DFT results

With DFT-PBEsol, we obtain for MnFe2CoNi2 in No. 123 a cell volume V (6 atoms) of 63.08 Å³ and a volume per atom of 10.51 Å³. Calculations on CsVMo2O8 in No. 164 with MACE-MPA-0 (machine-learned potential) yield a cell volume V (Z = 1) of 246.3 Å³. With BLYP, we obtain for Zr5Ge3 in No. 193 a cell volume V (16 atoms) of 332.8 Å³. Calculations on AlB3N4 in No. 44 with optB88-vdW yield a cell volume V (16 atoms) of 168.4 Å³.